First-principles data

| crystal | space group | system | method | remark | result |
|---|---|---|---|---|---|
| Np3CeCs2O12 | R-3m | - | r2SCAN+U | - | Vzz(Cs) -0.079 ×10²¹ V/m²; Cs quadrupolar asymmetry parameter ηQ 0.04; unsigned quadrupole coupling constant (QCC) of Cs 0.0066 MHz; highest pure quadrupole resonance frequency of cesium 0.0014 MHz |
| Rh3RbCs2F12 | R-3m | - | r2SCAN | - | ΔE(VB1–VB2) 0.00 eV |
| ordered In0.4Ga0.2Al0.4As | I-4m2 | at the lattice parameters of In2GaAl2P5 | PBEsol | without LO-TO splitting | highest Γ-point phonon frequency 404 1/cm |
| Ag2ErTbSe4 | Cmm2 | point defect F_Se, Wyckoff 4d, x = 0.2, y = 0, z = 0.72, most favourable chemical potentials for this defect | r2SCAN with HSE06 band edges | further charges may be stable | E_f(q = +1, EF = E_VBM) 1.10 eV; E_f(q = 0, EF = E_VBM) 2.78 eV; E_f(q = -1, EF = E_VBM) 4.41 eV |